Calculated properties

Within MACE-MPA-0+D3(BJ) (machine-learned potential), monoclinic ordered CdSnP$_{0.5}$Sb$_{1.5}$ in No. 5 ((001)-plane biaxial strain: +2.4%, cell clamped out of plane) is found to have an energy relative to the unstrained structure of 10.35 meV atom⁻¹ and a mean in-plane stress σ$_{∥}$ (positive = tensile) of 2.070 GPa.